With r²SCAN, we obtain for AcK<sub>2</sub>Na<sub>2</sub>O<sub>4</sub> (space group C2/m, no. 12) a density of states at the Fermi level with spin-orbit coupling of 0.49 per eV per atom. Calculations on InS (space group Pnnm, no. 58) with r2SCAN with spin–orbit coupling yield an intrinsic Seebeck coefficient along the b axis at 900 K of -741 μV/K and an intrinsic c-axis thermopower at 900 K of -244 μV/K.